Calculated properties

r2SCAN meta-GGA predicts that Cs2Hg2I5Br in P1 has a cell volume V of 480.4 Å³ and a number of formula units Z of 1.

r2SCAN meta-GGA gives BaSrO8 in C2 a volume of the conventional unit cell of 264.6 Å³ and a number of formula units Z of 2.